Simulation summary

PbCdOCl₂ [P2₁/c, monoclinic] by r2SCAN (remark: without LO-TO splitting) → highest optical phonon frequency at Γ 504 cm-1
Ag₂In₂GeS₆ [Cc, monoclinic] by r2SCAN (remark: without LO-TO splitting) → highest optical phonon frequency at Γ 429 cm-1
Ba(NH3)2(BH4)2 [Pnc2] by r²SCAN+rVV10 (remark: has imaginary modes; without LO-TO splitting) → highest optical phonon frequency at Γ 3544 cm-1
MgHfRhGa [F-43m, cubic] by SevenNet-l3i5 (machine-learned potential) (remark: without LO-TO splitting) → highest optical phonon frequency at Γ 238 cm-1
TaO₂H [R3m, rhombohedral] by HSE06+D3 (remark: without LO-TO splitting) → highest optical phonon frequency at Γ 2233 cm-1
Cu3Au-type Pt₃Pb by PBEsol (remark: without LO-TO splitting) → highest optical phonon frequency at Γ 157 cm-1
V₅Co [Cmmm, orthorhombic] by MEAM (force field) (remark: without LO-TO splitting) → highest optical phonon frequency at Γ 267 cm-1
Ag2CoCr2S6 [C2/m] by r2SCAN (remark: without LO-TO splitting) → highest optical phonon frequency at Γ 401 cm-1
Ru₅Co₃ [P3m1, trigonal] by PBEsol (remark: without LO-TO splitting) → highest optical phonon frequency at Γ 296 cm-1
BiAlO₂S [P4mm, tetragonal] by BEEF-vdW (remark: without LO-TO splitting) → highest optical phonon frequency at Γ 544 cm-1
CaIn₂ZrO₆ [R3, rhombohedral] by r2SCAN (remark: without LO-TO splitting) → highest optical phonon frequency at Γ 631 cm-1
AlGa3TiO8 [Cm] by r2SCAN (remark: without LO-TO splitting) → highest optical phonon frequency at Γ 816 cm-1
Li₃(N₂H₄)(BH₄)₃ [P2₁, monoclinic] by r2SCAN (remark: has imaginary modes; without LO-TO splitting) → highest optical phonon frequency at Γ 3491 cm-1
Cs₂Na₂OAt₂ [I4/mmm, tetragonal] by PET-MAD-S 1.6+D3(BJ) (machine-learned potential) (remark: without LO-TO splitting) → highest optical phonon frequency at Γ 272 cm-1
InGa₅BAs₇ [R3m, rhombohedral] by GFN1-xTB (tight binding) (remark: without LO-TO splitting) → highest optical phonon frequency at Γ 574 cm-1
Sn₂In₂Te₅ [Cm, monoclinic] by r2SCAN (remark: without LO-TO splitting) → highest optical phonon frequency at Γ 143 cm-1